DFT results

formula, space group, theory, result
LaH2Cl, P6/mmm, DFT-PBE, cell volume V (4 atoms) 84.09 Å³
Sb2H8IBr, P4mm, HSE06+D3, cell volume V 200.0 Å³; number of formula units Z 1
ordered ZnS0.75Te0.25, Cm, SevenNet-0 (machine-learned potential), cell volume V 358.4 Å³; number of atoms in the cell 16
Al4Ga6Au2Pt3, Immm, DFT (r2SCAN), cell volume (30 atoms) 533.7 Å³; volume per atom 17.79 Å³
PtTeSe, P3m1, optB88-vdW, unit cell volume (Z = 1) 72.54 Å³
TaBiS4, I4_1/a, hybrid DFT (HSE06), unit-cell volume 569.4 Å³; number of formula units Z 4; volume per atom 23.73 Å³
Zr2Mo3Co, P63/mmc, DFT (r2SCAN), unit cell volume (Z = 2) 206.5 Å³
Sn2RuSc2, C2/m, DFT (r2SCAN), cell volume V 429.0 Å³; number of formula units Z 4
HgZnNa2As2, P-4m2, DFT-PBE, unit cell volume 137.4 Å³; number of atoms in the cell 6
Sn2Hf5Se12, R-3m, r2SCAN+rVV10, cell volume V (hexagonal axes) 1504 Å³; number of atoms in the cell 57
BiInSnCl6, P-31c, r2SCAN+rVV10, unit-cell volume 584.8 Å³; number of atoms in the cell 18
YBiGaSbO7, Ima2, DFT (r2SCAN), volume of the conventional unit cell (Z = 4) 554.8 Å³
Ti3HfSc6N8, Cm, DFT (r2SCAN), conventional cell volume 436.1 Å³; number of formula units Z 2
InO3H3, R3c, DFT (r2SCAN), unit cell volume (hexagonal axes) 389.8 Å³; number of atoms in the cell 42; volume per atom 9.280 Å³
Cu2SrBaTeSeF2, P4/nmm, hybrid DFT (HSE06), conventional cell volume 333.3 Å³; number of atoms in the cell 16
Li2O, Fm-3m, PET-MAD-S 1.6+D3(BJ) (machine-learned potential), conventional cell volume 92.79 Å³; number of atoms in the cell 12; volume per atom 7.732 Å³
PaB2C, Pmma, DFT (r2SCAN), volume of the conventional unit cell 90.24 Å³; number of formula units Z 2; volume per atom 11.28 Å³
In2CdCl6, R3, r2SCAN+rVV10, cell volume (hexagonal axes) 742.8 Å³; number of formula units Z 3
rocksalt GeSe, Fm-3m, DFT-PBE, unit-cell volume (Z = 4) 181.7 Å³; volume per atom 22.71 Å³
PdMg4CaLi, Cmcm, DFT-PBEsol, conventional cell volume 616.6 Å³; number of formula units Z 4
NiSr3O4, R-3c, hybrid DFT (HSE06), cell volume (hexagonal axes) 744.3 Å³; number of formula units Z 6
Fe3Mn5Nb8, Pm-3m, DFT-PBEsol, volume of the conventional unit cell (Z = 1) 222.0 Å³; volume per atom 13.88 Å³
AlScMgO4, R3m, DFT (r2SCAN), "cell volume V (hexagonal axes, Z = 3) 225.7 Å³"
Ru3As2, P-3m1, DFT-PBEsol, unit cell volume (5 atoms) 74.91 Å³
Bi2SrS4, R-3m, r2SCAN+rVV10+SOC, cell volume V (hexagonal axes) 556.2 Å³; number of formula units Z 3
SnO2, P4_2/nmc, DFT-PBE, unit cell volume 71.43 Å³; number of formula units Z 2; volume per atom 11.91 Å³
HfCo2Si2, I4/mmm, DFT (LDA), unit cell volume (Z = 2) 127.3 Å³
TiBr2I2, Cmmm, HSE06+D3, cell volume 337.9 Å³; number of atoms in the cell 10
Pd3Ti2, Cmcm, DFT-PBEsol, conventional cell volume (Z = 4) 301.3 Å³; volume per atom 15.07 Å³
GeSeS, R-3m, r2SCAN+rVV10, cell volume (hexagonal axes) 390.1 Å³; number of formula units Z 6; volume per atom 21.67 Å³
tetragonal PbTiO3, P4mm, r2SCAN+D3, unit cell volume (5 atoms) 63.65 Å³
Rh3Au, P-6m2, AM05, unit cell volume 57.47 Å³; number of atoms in the cell 4; volume per atom 14.37 Å³